HfCrB4 in Cmmm, #65 was studied in DFT (r2SCAN) (remark: metallic, and in good metals electrons carry most of the heat), where its bulk over shear modulus equals 1.14, its longitudinal sound speed equals 8.07 km/s, its transverse sound speed equals 5.13 km/s, its mean sound speed equals 5.64 km/s, its Debye temperature equals 811 K and its minimum lattice thermal conductivity equals 2.4 W/(m K). Within DFT (r2SCAN), Zr2Zn2InAl in P-6m2, #187 (remark: metallic, and in good metals electrons carry most of the heat) is found to have a bulk over shear modulus of 1.56, a longitudinal sound speed of 5.47 km/s, a transverse sound speed of 3.22 km/s, a mean sound speed of 3.56 km/s, a Debye temperature of 401 K and a minimum lattice thermal conductivity of 0.95 W/(m K). Within DFT (r2SCAN), SrPtAl2Ge in I4mm, #107 (remark: metallic, and in good metals electrons carry most of the heat) is found to have a bulk over shear modulus of 1.75, a longitudinal sound speed of 4.77 km/s, a transverse sound speed of 2.72 km/s, a mean sound speed of 3.02 km/s, a Debye temperature of 331 K and a minimum lattice thermal conductivity of 0.77 W/(m K). Within DFT (r2SCAN), Sc2PtSn2 in C2/m, #12 (remark: metallic, and in good metals electrons carry most of the heat) is found to have a bulk over shear modulus of 2.58, a longitudinal sound speed of 4.26 km/s, a transverse sound speed of 2.15 km/s, a mean sound speed of 2.41 km/s, a Debye temperature of 258 K and a minimum lattice thermal conductivity of 0.61 W/(m K). Within DFT (r2SCAN), GaTaO4 in Pbcn, #60 is found to have a bulk over shear modulus of 2.02, a longitudinal sound speed of 7.12 km/s, a transverse sound speed of 3.89 km/s, a mean sound speed of 4.33 km/s, a Debye temperature of 588 K and a minimum lattice thermal conductivity of 1.7 W/(m K). Within DFT (r2SCAN), YAgSn2S4 in P2/m is found to have a bulk over shear modulus of 2.44, a longitudinal sound speed of 4.51 km/s, a transverse sound speed of 2.32 km/s, a mean sound speed of 2.60 km/s, a Debye temperature of 272 K and a minimum lattice thermal conductivity of 0.63 W/(m K). Within DFT (r2SCAN), La3Zn2Ge4 in C2/m (remark: metallic, and in good metals electrons carry most of the heat) is found to have a bulk over shear modulus of 1.41, a longitudinal sound speed of 4.72 km/s, a transverse sound speed of 2.85 km/s, a mean sound speed of 3.15 km/s, a Debye temperature of 330 K and a minimum lattice thermal conductivity of 0.72 W/(m K). Within DFT (r2SCAN), Zr2Rh5Ge in Pbam, #55 (remark: metallic, and in good metals electrons carry most of the heat) is found to have a bulk over shear modulus of 2.30, a longitudinal sound speed of 5.71 km/s, a transverse sound speed of 3.00 km/s, a mean sound speed of 3.35 km/s, a Debye temperature of 402 K and a minimum lattice thermal conductivity of 1.1 W/(m K). Within DFT (r2SCAN), Sr2ZnO3 in Pnma is found to have a bulk over shear modulus of 1.81, a longitudinal sound speed of 5.53 km/s, a transverse sound speed of 3.12 km/s, a mean sound speed of 3.47 km/s, a Debye temperature of 422 K and a minimum lattice thermal conductivity of 1.1 W/(m K). Within DFT (r2SCAN), Sc4MnRh5 in P4/mmm, #123 (remark: metallic, and in good metals electrons carry most of the heat) is found to have a bulk over shear modulus of 2.22, a longitudinal sound speed of 5.63 km/s, a transverse sound speed of 2.99 km/s, a mean sound speed of 3.34 km/s, a Debye temperature of 394 K and a minimum lattice thermal conductivity of 1.0 W/(m K). Within r2SCAN+U+rVV10, alpha-CrF4 in P42/mnm, #136 is found to have a bulk over shear modulus of 1.32, a longitudinal sound speed of 4.47 km/s, a transverse sound speed of 2.74 km/s, a mean sound speed of 3.03 km/s, a Debye temperature of 395 K and a minimum lattice thermal conductivity of 1.1 W/(m K). Within DFT (r2SCAN), Sc4SnC2Te in P-6m2, #187 (remark: metallic, and in good metals electrons carry most of the heat) is found to have a bulk over shear modulus of 1.59, a longitudinal sound speed of 6.07 km/s, a transverse sound speed of 3.55 km/s, a mean sound speed of 3.94 km/s, a Debye temperature of 445 K and a minimum lattice thermal conductivity of 1.1 W/(m K). Zr2BBi in P63/mmc, #194 was studied in DFT (r2SCAN) (remark: metallic, and in good metals electrons carry most of the heat), where its bulk over shear modulus equals 1.96, its longitudinal sound speed equals 4.74 km/s, its transverse sound speed equals 2.61 km/s, its mean sound speed equals 2.91 km/s, its Debye temperature equals 320 K and its minimum lattice thermal conductivity equals 0.76 W/(m K). C2H3CuN4S in P21/c, #14 was studied in r2SCAN+rVV10, where its bulk over shear modulus equals 1.91, its longitudinal sound speed equals 4.37 km/s, its transverse sound speed equals 2.43 km/s, its mean sound speed equals 2.71 km/s, its Debye temperature equals 367 K and its minimum lattice thermal conductivity equals 1.1 W/(m K). Within DFT (r2SCAN), YNb2Ga4 in I4/mmm (remark: metallic, and in good metals electrons carry most of the heat) is found to have a bulk over shear modulus of 1.68, a longitudinal sound speed of 5.57 km/s, a transverse sound speed of 3.21 km/s, a mean sound speed of 3.56 km/s, a Debye temperature of 405 K and a minimum lattice thermal conductivity of 0.97 W/(m K). Within DFT (r2SCAN), BiCu3S4 in I-42m (remark: metallic, and in good metals electrons carry most of the heat) is found to have a bulk over shear modulus of 3.89, a longitudinal sound speed of 4.30 km/s, a transverse sound speed of 1.88 km/s, a mean sound speed of 2.12 km/s, a Debye temperature of 232 K and a minimum lattice thermal conductivity of 0.60 W/(m K).